Task: estimate the r2SCAN meta-GGA result for Ca5MnS6 (C2/m, no. 12).
Answer: theoretical energy gap 2.43 eV

Q: What does MS1 give for PdNi6Ag2In3 (P3m1, no. 156) (using the PdNi6Cu2In3 cell parameters)?
A: The theoretical energy gap is 0.00 eV.

Q: What does HSE06 hybrid DFT give for CaPbTe2 (R-3m, no. 166)?
A: The theoretical energy gap is 2.04 eV.

Task: estimate the HSE06 hybrid DFT result for AgSO4 (P-1, no. 2).
Answer: theoretical energy gap 2.00 eV

Task: estimate the GLLB-SC result for tetragonal PbTiO3 ((110) in-plane biaxial strain of +4.5%, no out-of-plane cell relaxation).
Answer: theoretical energy gap 3.33 eV

Task: estimate the revTPSS result for SnPtS2Se2 (P3m1, no. 156).
Answer: theoretical energy gap 0.54 eV

Task: estimate the DFT (PBEsol) result for Mg2C3 (Pnnm) (-2.4% biaxial strain in the (001) plane).
Answer: theoretical energy gap 1.85 eV

Q: What does HSE06 hybrid DFT give for GaAl5As6 (Pmm2, no. 25) (at 0.5 gigapascals)?
A: The theoretical energy gap is 2.08 eV.

Task: estimate the r2SCAN meta-GGA result for Ag6ZnIn (P4/mmm, no. 123).
Answer: theoretical energy gap 0.00 eV

Task: estimate the HSE06 hybrid DFT result for Cd2SeTe (P-4m2, no. 115) (uniaxial ε_[001] = -2.25%, ε_⊥ = 0).
Answer: theoretical energy gap 1.40 eV

Task: estimate the HSE06 hybrid DFT result for K2Mg2AsP (P4mm, no. 99).
Answer: theoretical energy gap 2.27 eV

Task: estimate the HSE06 hybrid DFT result for Ba2BeNpS5 (Cmc21).
Answer: theoretical energy gap 2.56 eV

Q: What does r2SCAN meta-GGA give for Sc2FeCo3 (P63/mmc, no. 194)?
A: The theoretical energy gap is 0.00 eV.

Q: What does r2SCAN meta-GGA give for SrY15Si16 (Cmm2)?
A: The theoretical energy gap is 0.00 eV.

Task: estimate the DFT (PBEsol) result for Cs3Li2Cl5 (Imm2, no. 44) (using the Cs3Li2Br5 cell parameters).
Answer: theoretical energy gap 4.54 eV

Task: estimate the HSE06 hybrid DFT result for VBr2Cl (Cmcm, no. 63).
Answer: theoretical energy gap 2.63 eV

Task: estimate the r2SCANh result for CdZnTe2 (I-42d, no. 122).
Answer: theoretical energy gap 1.94 eV

Q: What does HSE06 hybrid DFT give for Tl2NiCo3F12 (C2/m, no. 12)?
A: The theoretical energy gap is 1.64 eV.

Q: What does HSE06 hybrid DFT give for MgSc2Se3 (Immm, no. 71)?
A: The theoretical energy gap is 0.00 eV.

Task: estimate the r2SCAN meta-GGA result for VZrCN (P4/nmm, no. 129).
Answer: theoretical energy gap 0.00 eV

Task: estimate the HISS+SOC result for the IrAsTe (010) surface (P21/c, no. 14) (film thickness 12.3 Å).
Answer: theoretical energy gap 0.67 eV

Task: estimate the r2SCAN meta-GGA result for Cu3Zn3(AsO4)4 (P21/c, no. 14).
Answer: theoretical energy gap 1.48 eV

Task: estimate the HSE06 hybrid DFT result for C3H4FeO5 (Pc, no. 7).
Answer: theoretical energy gap 2.93 eV

Task: estimate the HSE06 hybrid DFT result for SnPbGe6Se6Te2 (Pm, no. 6).
Answer: theoretical energy gap 0.38 eV